Calculated properties

* Co4PtGa5 [P4/mmm]: r²SCAN occupation n_3d per Co atom 8.0, centre of gravity of the occupied Co 3d states with respect to the Fermi energy -1.89 eV, occupation n_5d per Pt atom 9.0, centre of gravity of the occupied Pt 5d states with respect to the Fermi energy -4.23 eV, occupation n_4s per Ga atom 1.0, centre of gravity of the occupied Ga 4s states with respect to the Fermi energy -7.95 eV